With PET-MAD-S 1.6 (machine-learned potential), we obtain for ordered Si₀.₅Ge₀.₂₅Sn₀.₂₅ [P3m1] a unit-cell volume (4 atoms) of 97.20 Å³.
With GGA-PBEsol, we obtain for ScAg₅ [C2/m] a unit cell volume (Z = 2) of 207.0 Å³.